Simulation summary

Task: estimate the r²SCAN+rVV10 with HSE06 band edges result for a monoclinic ZrSe3(001)/α-GaF3(01-12) junction.
Answer: valence offset (film less substrate) 7.22 eV and conduction offset (film less substrate) 0.402 eV

Task: estimate the r²SCAN+rVV10 with HSE06 band edges result for a trigonal HfSe2(0001)/orthorhombic MoO3(100) junction.
Answer: valence offset (film less substrate) 3.03 eV and conduction offset (film less substrate) 0.825 eV

Task: estimate the HSE06 hybrid DFT result for a tetragonal CdGeAs2(101)/tetragonal MgSiAs2(101) junction, fit 2 (remark: not checked against measurements).
Answer: valence offset (film less substrate) 0.58 eV and conduction offset (film less substrate) -0.72 eV

Task: estimate the r²SCAN+rVV10 with HSE06 band edges result for a cubic SrO(100)/orthorhombic SrCaGe(001) junction.
Answer: valence offset (film less substrate) -3.58 eV and conduction offset (film less substrate) 0.337 eV

Q: What does r²SCAN+rVV10 with HSE06 band edges give for a hexagonal AlN(10-10)/matlockite-type PbBrF(001) junction?
A: The valence offset (film less substrate) is 0.530 eV and the conduction offset (film less substrate) is 2.91 eV.

Task: estimate the r²SCAN+rVV10 with HSE06 band edges result for P-3m1 Nd2O2Se(0001) on R-3m BaNiF6(11-20) (remark: 4f levels left out).
Answer: valence offset (film less substrate) 3.62 eV and conduction offset (film less substrate) 2.62 eV

Q: What does r²SCAN+rVV10 with HSE06 band edges give for a tetragonal HgCdTe2(001) [zincblende (100)]/trigonal SnSe2(0001) junction?
A: The valence offset (film less substrate) is 1.17 eV and the conduction offset (film less substrate) is 0.33 eV.

Task: estimate the r²SCAN+rVV10 with HSE06 band edges result for a tetragonal Ca4As2O(001)/cubic PbSe(100) junction.
Answer: valence offset (film less substrate) -0.30 eV

Task: estimate the r²SCAN+rVV10 with HSE06 band edges result for a rhombohedral Sb2TeSe2(0001)/orthorhombic Ba2ZnSb2(010) junction.
Answer: valence offset (film less substrate) -0.833 eV and conduction offset (film less substrate) -0.944 eV

Task: estimate the r²SCAN+rVV10 with HSE06 band edges result for a hexagonal BaNiO3(11-20)/cubic CaO(100) junction.
Answer: valence offset (film less substrate) -1.34 eV and conduction offset (film less substrate) -3.45 eV

Task: estimate the r²SCAN+rVV10 result for a B3 AlSb(110)/chalcopyrite AgAlTe2(110) junction (remark: not checked against measurements).
Answer: valence offset (film less substrate) 0.40 eV and conduction offset (film less substrate) 0.08 eV

Q: What does r²SCAN+rVV10 with HSE06 band edges give for Pm-3m PbTiO3(100) on P4/nmm ThOS(001)?
A: The valence offset (film less substrate) is 1.09 eV and the conduction offset (film less substrate) is 1.95 eV.

Q: What does r²SCAN+rVV10 with HSE06 band edges give for a cubic Y3Al5O12(100)/rhombohedral KNdS2(10-14) junction (remark: 4f levels left out)?
A: The valence offset (film less substrate) is -2.57 eV and the conduction offset (film less substrate) is 0.60 eV.

Q: What does r²SCAN+rVV10 with HSE06 band edges give for R-3m NaInS2(10-14) on Fd-3m Ge(110)?
A: The valence offset (film less substrate) is -2.44 eV and the conduction offset (film less substrate) is -0.307 eV.

Task: estimate the r²SCAN+rVV10 with HSE06 band edges result for P4/nmm LaSF(001) on I-42d MgGeAs2(100).
Answer: valence offset (film less substrate) -2.15 eV and conduction offset (film less substrate) -1.31 eV

Q: What does r²SCAN+rVV10 with HSE06 band edges give for a cubic CdSe(110)/tetragonal BaHfN2(001) junction?
A: The valence offset (film less substrate) is -1.12 eV and the conduction offset (film less substrate) is -1.87 eV.

Task: estimate the r²SCAN+rVV10 with HSE06 band edges result for Pnma SrZrO3(010) on Ima2 Sr2In2O5(100).
Answer: valence offset (film less substrate) -0.509 eV and conduction offset (film less substrate) 2.50 eV

Task: estimate the r²SCAN+rVV10 with HSE06 band edges result for a cubic RbMnF3(111)/orthorhombic SrCO3(001) junction.
Answer: valence offset (film less substrate) 0.314 eV and conduction offset (film less substrate) -0.603 eV

Task: estimate the r²SCAN+rVV10 with HSE06 band edges result for a cubic BAs(110)/cubic GaAs(100) junction, fit 2.
Answer: valence offset (film less substrate) -0.0102 eV and conduction offset (film less substrate) 0.438 eV

Q: What does r²SCAN+rVV10 with HSE06 band edges give for R-3m YOF(0001) on P4/nmm SrTiN2(001)?
A: The valence offset (film less substrate) is -4.33 eV and the conduction offset (film less substrate) is 0.415 eV.

Q: What does r²SCAN+rVV10 with HSE06 band edges give for Fm-3m SrS(100) on Fm-3m PbS(100)?
A: The valence offset (film less substrate) is -1.70 eV.

Task: estimate the r²SCAN+rVV10 with HSE06 band edges result for a vacancy-ordered double perovskite Cs2ZrCl6(111)/monoclinic V2O5(001) junction.
Answer: valence offset (film less substrate) 1.75 eV and conduction offset (film less substrate) 3.84 eV

Q: What does r²SCAN+rVV10 with HSE06 band edges give for a tetragonal Zr3GeO8(001)/cubic pyrochlore Ca2Ta2O7(100) junction?
A: The valence offset (film less substrate) is -3.16 eV and the conduction offset (film less substrate) is -1.15 eV.

Q: What does r²SCAN+rVV10 with HSE06 band edges give for a cubic ZnTe(110)/tetragonal CdSiAs2(101) junction?
A: The valence offset (film less substrate) is -0.193 eV and the conduction offset (film less substrate) is 0.387 eV.

Q: What does r²SCAN+rVV10 with HSE06 band edges give for a cubic CuCl(100)/tetragonal BaO2(001) junction?
A: The valence offset (film less substrate) is 0.94 eV and the conduction offset (film less substrate) is -0.55 eV.

Task: estimate the r²SCAN+rVV10 with HSE06 band edges result for Fm-3m Na2Se(111) on R-3 ScCl3(0001).
Answer: valence offset (film less substrate) 4.04 eV and conduction offset (film less substrate) 1.83 eV

Q: What does r²SCAN+rVV10 with HSE06 band edges give for a TiO2(112) (I41/amd)/chalcopyrite CaGeN2(001) junction?
A: The valence offset (film less substrate) is -2.30 eV and the conduction offset (film less substrate) is -2.72 eV.

Task: estimate the r²SCAN+rVV10 with HSE06 band edges result for P21 HfZrO4(001) [ferroelectric hafnia (100)] on P41212 SiO2(001).
Answer: valence offset (film less substrate) 1.61 eV and conduction offset (film less substrate) -0.23 eV

Task: estimate the r²SCAN+rVV10 with HSE06 band edges result for a rhombohedral AgScO2(0001)/hexagonal MoTe2(0001) junction.
Answer: valence offset (film less substrate) 0.471 eV and conduction offset (film less substrate) 2.78 eV

Task: estimate the r²SCAN+rVV10 with HSE06 band edges result for a rhombohedral Ba3As2O8(01-12)/monoclinic TaON(111) junction.
Answer: valence offset (film less substrate) -1.51 eV and conduction offset (film less substrate) 1.68 eV

Task: estimate the r²SCAN+rVV10 with HSE06 band edges result for a cubic SrTiO3(100)/cubic PbS(100) junction.
Answer: valence offset (film less substrate) -2.36 eV

Q: What does r²SCAN+rVV10 with HSE06 band edges give for an orthorhombic perovskite BaTiO3(100)/cubic Si(110) junction, fit 4?
A: The valence offset (film less substrate) is -2.53 eV and the conduction offset (film less substrate) is -0.131 eV.